DFT results

ordered ZnS0.25Se0.75 [Pmn21] by HSE06 → unit-cell volume (16 atoms) 357.0 Å³, volume per atom 22.31 Å³
lead(IV) sulfide (PbS2) [P4/nmm] by r2SCAN → unit-cell volume 135.8 Å³, number of formula units Z 2
2H alpha-In2Se3 [P63mc] by r2SCAN+rVV10 → unit-cell volume 274.6 Å³, number of formula units Z 2, volume per atom 27.46 Å³
Pd6Si2Ge [P-6] by PBEsol → unit-cell volume 127.4 Å³, number of formula units Z 1
CsDyCdSe3 [Cmcm] by r2SCAN+D3 → unit-cell volume (24 atoms) 744.7 Å³
TaTlOI4 [C2] by r2SCAN+rVV10 → unit-cell volume 446.9 Å³, number of atoms in the cell 14, volume per atom 31.92 Å³
USSe [Pnma] by MACE-MPA-0 (machine-learned potential) → unit-cell volume 255.1 Å³, number of formula units Z 4
GaInCuAgTe4 [I-4] by LDA → unit-cell volume 461.2 Å³, number of atoms in the cell 16
NiCr4InSe8 [F-43m] by MACE-MPA-0 (machine-learned potential) → unit-cell volume 1190 Å³, number of atoms in the cell 56, volume per atom 21.26 Å³
ZnCeSiH [P3m1] by r2SCAN → unit-cell volume 66.00 Å³, number of atoms in the cell 4
Bi2Mg2Ra [P-3m1] by r2SCAN+rVV10 → unit-cell volume 175.8 Å³, number of formula units Z 1
Mn2Ni4CdSi [R-3m] by PBEsol → unit-cell volume (hexagonal axes, Z = 3) 289.7 Å³
CsGeTaS5 [P-1] by r2SCAN → unit-cell volume 441.0 Å³, number of atoms in the cell 16, volume per atom 27.56 Å³
ordered CsPbCl1.5Br1.5 [P-4m2] by PBE → unit-cell volume 406.8 Å³, number of atoms in the cell 10
Ta2Ba2O7 [Cmcm] by HSE06 → unit-cell volume 653.4 Å³, number of atoms in the cell 44, volume per atom 14.85 Å³
NaRb2AsF6 [Fm-3m] by r2SCAN → unit-cell volume 642.4 Å³, number of atoms in the cell 40